First-principles data

At the r2SCAN meta-GGA level, hexagonal ordered Ba0.5Sr0.5In3 (space group P-6m2, hexagonal) shows a cell volume per atom of 31 Å3/atom.
According to BEEF-vdW, orthorhombic barium magnesium tetrafluoride (BaMgF4) (space group Cmc2_1, orthorhombic) has a formation energy per atom of -3.9 eV/atom.
According to r2SCAN+rVV10, monoclinic SnMnCu2Te2Se2 (space group C2, monoclinic) has an average net Bader charge per Cu atom of 0.32 e, an average net Bader charge per Mn atom of 1.02 e, an average net Bader charge per Sn atom of 0.98 e, an average net Bader charge per Te atom of -0.53 e and an average net Bader charge per Se atom of -0.79 e.
According to r2SCAN meta-GGA, monoclinic CaBaSbF7 (space group P2_1/c, monoclinic) has a maximum phonon wavenumber of 510 cm^-1, a mean phonon frequency of 215 cm^-1, a Debye temperature θD from the average phonon frequency of 413 K, a maximum phonon gap of 18 cm^-1, a ZPE of 40.1 meV per atom and a gravimetric heat capacity at constant volume (298 K) of 0.518 J/(g K).
At the r2SCAN meta-GGA level, cubic Al3S4 (space group Fd-3m, cubic) shows a DOS within ~0.4 eV of EF of 0.233 states/eV per atom and an energy relative to the C2/m phase of -43.50 meV per atom.
According to r2SCAN+rVV10 with HSE06 band edges, H_i in elpasolite ErNaCs2Cl6 has a ZPL energy for hole capture by the -1 charge state of 3.47 eV, a Franck-Condon shift dFC for capture of a hole by a center of charge -1 of 1.53 eV, a ⟨ħω⟩ (h⁺ capture, initial q = -1) of 40 meV, a lower bound on the HR factor for hole capture at charge -1 of 38.5, a classical energy barrier for hole capture by multiphonon emission at charge -1 of 0.62 eV and an emission peak energy for radiative hole capture in charge state -1 of 1.94 eV.
At the r2SCAN meta-GGA level, rhombohedral Sm4Ge3S12 (space group R3c, rhombohedral) shows a mh (∥ ab) of 1.6 m0 and a hole effective mass along the c axis of 2.4 m0.
At the r2SCAN meta-GGA level, rhombohedral Zr5B3 (space group R-3m, rhombohedral) shows a cell volume per atom of 16 Å3/atom.
At the r2SCAN+rVV10 with HSE06 band edges level, HfS2(0001) on top of SnO(001) shows a barrier height for holes going from HfS2 to SnO of -1.65 eV and a barrier height for electrons going from SnO to HfS2 of -0.0418 eV.
According to r2SCAN+rVV10, monoclinic SnPtSe4 (space group C2/m, monoclinic) has a mh* (DOS) of 0.61 m0, an effective valence band density of states (300 K) of 1.2e+19 cm^-3 and an energy offset between the first and second valence bands of 0.52 eV.
According to HSE06 hybrid DFT, the (110) surface of AgInSn (space group F-43m) (7.0 Å film) has a DOS within ~0.2 eV of EF of 0.486 states/eV per atom.
At the r2SCAN and HSE06 level, BaAg2CuV2O8 (space group P-1) shows an optical dielectric constant of 4.23, a vibrational part of the static dielectric constant of 7.28, an index of refraction (n) of 2.06, a Δn of 0.050, a sub-gap reflectivity R of 0.120 and a high-frequency polarizability α∞ of 23.7 Å³ per formula unit.
According to r2SCAN+SOC, tetragonal strontium hexafluoroarsenate (Sr(AsF6)2) (space group I-42d, tetragonal) has an energy separation of the spin-split valence bands of 0.00 meV and a conduction-band spin splitting of 0.00 meV.
At the r2SCAN meta-GGA level, tetragonal Pd2Mg9Y (space group I4_1/amd, tetragonal) shows an interband contribution to ε2 at 0.5 eV of 107, an interband contribution to ε2 at 0.75 eV of 49, an interband contribution to ε2 at 1 eV of 35, an interband contribution to ε2 at 1.25 eV of 31, an interband contribution to ε2 at 1.5 eV of 25 and an interband contribution to ε2 at 2 eV of 12.
According to HSE06 hybrid DFT, O_Sb in cubic ordered AlSb0.25As0.75 (space group P-43m, cubic) (remark: further charges may be stable) has an E(1-/1+) - E_VBM of 1.26 eV and an E_CBM - E(1-/1+) of 0.10 eV.
At the r2SCAN+rVV10 with HSE06 band edges level, F-43m GaP(110) on R-3m GeSb2Te4(0001) shows a barrier height for holes going from GaP to GeSb2Te4 of -0.74 eV.
According to r2SCAN+rVV10 with HSE06 band edges, F_S in monoclinic BiAc2Rb3S6 (space group C2/m, monoclinic) (8j position, fractional coordinates 0.23, 0.34, 0.71, at the defect's most favourable allowed chemical potentials) has a midgap formation energy of 1.10 eV.
According to vdW-DF3-opt2, Ga substituting for Sn in La6Sn2NO (space group Fm-3m) (1 in 8) has a DOS within ~0.4 eV of EF of 0.725 states/eV per atom.
According to GGA-PBEsol, TeS2 (space group Fdd2) has a minimum optical phonon frequency ω_min at the Γ point (imaginary modes negative) of 79.96 cm^-1, a relative permittivity εr (electronic contribution, averaged over directions) of 12.04 and an isotropically averaged refractive index n(λ → ∞) of 3.469.
According to r2SCAN+U, at the ground state's structure, Gd3Al5O12 (space group Ia-3d) has a predicted Ce³⁺ 5d level position below the host CBM of 0.35 eV.
At the r2SCAN meta-GGA level, Rh2Ga9 (space group Pc) shows a 4d-projected electron count per Rh site in the occupied bands of 8.3, a mean energy of the filled rhodium 4d states measured from the Fermi level of -3.32 eV, a 4s-projected electron count per Ga site in the occupied bands of 1.1, a mean energy of the filled gallium 4s states measured from the Fermi level of -6.36 eV, a 4p-projected electron count per Ga site in the occupied bands of 1.9 and a mean energy of the filled gallium 4p states measured from the Fermi level of -4.20 eV.
At the PET-MAD-S 1.6 (machine-learned potential) level, Ga5AlN4P2 (space group P3m1) shows a minimum optical phonon frequency ω_min at the Γ point (imaginary modes negative) of 56.97 cm^-1.
At the r2SCAN meta-GGA level, tetragonal AlNiRh2 (space group P4/mmm, tetragonal) shows an interband contribution to ε2 at 3 eV of 14 and an interband contribution to ε2 at 5 eV of 5.5.
At the r2SCAN meta-GGA level, tetragonal Mo5As4 (space group I4/m, tetragonal) shows a u_rms,∥c(Mo, 298 K) of 0.064 angstrom, an rms displacement of Mo perpendicular to c at 298 K of 0.056 angstrom, a u_rms,∥c(As, 298 K) of 0.062 angstrom and an rms displacement of As perpendicular to c at 298 K of 0.064 angstrom.
At the r2SCAN+rVV10 level, orthorhombic NbCuK2S4 (space group Fddd, orthorhombic) (remark: without LO-TO splitting) shows a highest optical phonon frequency at Γ of 457 cm^-1.
According to r2SCAN+SOC, MgSnGe2Cl8 (space group P-1) has an energy separation of the spin-split valence bands of 0.00 meV, a valence-band linear Rashba/Dresselhaus spin-splitting coefficient of 0.00 eV Å, a conduction-band spin splitting of 0.00 meV and a spin-splitting coefficient αCB of 0.00 eV Å.
At the GGA-PBEsol level, tetragonal monostrontium ruthenate (space group I4/mcm, tetragonal) ((110) biaxial strain, ε = +0.5%) (remark: without LO-TO splitting) shows a highest optical phonon frequency at Γ of 657 cm^-1.
According to r2SCAN meta-GGA, tetragonal PdRuY2 (space group P4/mmm, tetragonal) has an electric field gradient Vzz at Pd of -4.81 ×10²¹ V/m², a palladium electric field gradient (EFG) asymmetry parameter of 0.00, a Pd quadrupolar coupling magnitude of 76.8 MHz and a highest Pd NQR frequency of 23.0 MHz.
At the HSE06 hybrid DFT level, Mg6As3P (space group Ia-3) shows a calculated direct band gap of 2.01 eV.
According to r2SCAN with HSE06 band edges, Ta2Ni on ZnSe(110) (remark: this method failed its lab check) has an n-SBH of 0.82 eV and a p-SBH of 1.47 eV.
At the r2SCAN+rVV10 level, trigonal palladium(II) fluorosulfate (PdS2O6F2) (space group P-3, trigonal) (absolute temperature 300 K) shows a constant-volume volumetric heat capacity ρc_v of 2.03 MJ/(m³ K).
According to r2SCAN meta-GGA, trigonal MoScLaO6 (space group P312, trigonal) has an εs of 44.